Computed values

| crystal | symmetry | method | calculated minimum direct band gap [eV] |
|---|---|---|---|
| Na2CrZr2Se6 | C2/m | r²SCAN | 0.11 |
| F5IrTi | #12 | r2SCAN+U+rVV10 | 0.24 |